Simulation summary

* delta-TiH₂: r2SCANh unit cell volume (Z = 4) 84.72 Å³
* thallium cerium cobalt fluoride TlCeCoF₆ (P3̄1c): r2SCAN+U unit cell volume 342.9 Å³, number of formula units Z 2
* TlCdSbBr6 (P312): PET-OMAD-S (machine-learned potential) unit cell volume 313.0 Å³, number of atoms in the cell 9
* CeCoNiAs2 (P4/nmm): DFT (r2SCAN) unit cell volume (Z = 2) 159.5 Å³, volume per atom 15.95 Å³